DFT results

Q: What does r²SCAN with HSE06 band edges give for the interface between largely disordered PtZr and a-ZrO<sub>2</sub>, with 7 interfacial O atoms per nm² (remark: a learned potential made the glass; doubtful)?
A: The p-type Schottky barrier is 4.116 eV.

Task: estimate the r²SCAN with HSE06 band edges result for the interface between crystalline AgZr and a-HfO<sub>2</sub> (remark: a learned potential made the glass; doubtful).
Answer: p-type Schottky barrier 4.374 eV